Calculated properties

Q: What does r²SCAN give for InAl4BP6 (Cm)?
A: The unit cell volume is 474.3 Å³ and the number of atoms in the cell is 24.

Q: What does PET-MAD-S 1.6 (machine-learned potential) give for PdSn (P63/mmc)?
A: The conventional cell volume (Z = 2) is 80.86 Å³ and the volume per atom is 20.21 Å³.

Q: What does revPBE+D3 give for monoclinic NaSbS2 (C2/c)?
A: The cell volume V is 354.6 Å³ and the number of formula units Z is 4.

Task: estimate the r2SCAN+D3(BJ)-ATM result for Sc2N (I41/amd).
Answer: unit-cell volume 189.7 Å³ and number of atoms in the cell 12

Task: estimate the r²SCAN result for YGe3 (I4/mmm).
Answer: conventional cell volume (32 atoms) 644.3 Å³ and volume per atom 20.14 Å³

Task: estimate the r²SCAN result for CoPt4Pd (P4/mmm).
Answer: cell volume V (6 atoms) 87.72 Å³ and volume per atom 14.62 Å³

Task: estimate the PBE+D3(BJ) result for Mo2Re2S5Se3 (Pm).
Answer: conventional cell volume 214.0 Å³, number of formula units Z 1 and volume per atom 17.83 Å³

Task: estimate the PBEsol result for Mg6CdO7 (R-3m).
Answer: unit cell volume (hexagonal axes) 414.4 Å³ and number of formula units Z 3

Task: estimate the PBEsol result for silver iron oxide (R-3m).
Answer: unit cell volume (hexagonal axes, 12 atoms) 129.7 Å³

Task: estimate the PET-OMat-S+D3(BJ) (machine-learned potential) result for HfZrSn4S8Se4 (Cm).
Answer: cell volume 836.1 Å³ and number of formula units Z 2

Task: estimate the r²SCAN result for Mg4IrPtAl2 (P-6m2).
Answer: unit cell volume (Z = 1) 140.2 Å³ and volume per atom 17.53 Å³

Q: What does r²SCAN give for TlCu2InCl6 (R-3)?
A: The unit cell volume (hexagonal axes) is 831.2 Å³ and the number of atoms in the cell is 30.

Task: estimate the LDA result for InGaSc2O6 (Cm).
Answer: cell volume (20 atoms) 230.1 Å³

Q: What does r²SCAN give for Ga7P2AsSb4 (R3m)?
A: The volume of the unit cell (hexagonal axes, Z = 3) is 1069 Å³.

Task: estimate the HSE06 result for ZnAl4Sb4S (R3m).
Answer: volume of the unit cell (hexagonal axes, Z = 3) 830.2 Å³

Q: What does r2SCAN+SOC give for Ti3SiGe (Cmcm)?
A: The cell volume (Z = 4) is 332.4 Å³.

Task: estimate the TPSS result for Mg4PbGe (P4/mmm).
Answer: volume of the conventional unit cell (Z = 1) 144.7 Å³

Q: What does N12 give for Sr3FeO (Pm-3m)?
A: The cell volume is 130.6 Å³ and the number of atoms in the cell is 5.

Q: What does PBEsol give for V3Se (Pm-3n)?
A: The unit cell volume (8 atoms) is 101.8 Å³.

Q: What does r2SCAN+D3(BJ) give for MoSeTe (P-3m1)?
A: The volume of the unit cell (12 atoms) is 273.8 Å³.

Task: estimate the PET-MAD-S 1.6 (machine-learned potential) result for wolframite-type ScTaO4 (P2/c).
Answer: unit-cell volume (12 atoms) 139.6 Å³ and volume per atom 11.63 Å³

Task: estimate the r2SCAN+rVV10 result for CsAg2TaTe4 (Ama2).
Answer: unit cell volume 1135 Å³ and number of atoms in the cell 32

Q: What does LDA give for CdScPdNi (F-43m)?
A: The unit cell volume is 243.5 Å³, the number of atoms in the cell is 16 and the volume per atom is 15.22 Å³.

Task: estimate the r²SCAN result for Sc2Pt3Zn (P-3m1).
Answer: volume of the conventional unit cell (6 atoms) 99.15 Å³ and volume per atom 16.53 Å³

Q: What does r2SCAN+rVV10 give for TaOI2Br (Cm)?
A: The volume of the unit cell (Z = 4) is 591.6 Å³.

Q: What does PBE give for TiMoC (P3m1)?
A: The volume of the unit cell (3 atoms) is 37.92 Å³.

Q: What does PET-OMat-S (machine-learned potential) give for PbSi4C5 (P3m1)?
A: The conventional cell volume is 119.3 Å³, the number of formula units Z is 1 and the volume per atom is 11.93 Å³.

Task: estimate the r²SCAN result for TiAu12 (Im-3).
Answer: cell volume 462.8 Å³ and number of formula units Z 2

Q: What does PBEsol give for TiSnS2Se2 (Imm2)?
A: The cell volume (24 atoms) is 547.6 Å³.

Task: estimate the r2SCAN+rVV10 result for YAgTe2 (P-421m).
Answer: unit cell volume (8 atoms) 235.0 Å³

Task: estimate the LDA result for Sn3Si2C3 (P3m1).
Answer: unit cell volume 127.0 Å³, number of formula units Z 1 and volume per atom 15.87 Å³

Task: estimate the LDA result for SrMg2InGa (Fmm2).
Answer: volume of the unit cell (20 atoms) 488.2 Å³